Calculated properties

| Crystal | Space group | Functional | Remark | Unit cell volume (hexagonal axes) [Å³] | Number of formula units Z | Volume per atom [Å³] |
|---|---|---|---|---|---|---|
| rhombohedral HfCrC₂ | No. 166 | LDA | doubtful | 118.8 | 3 | 9.896 |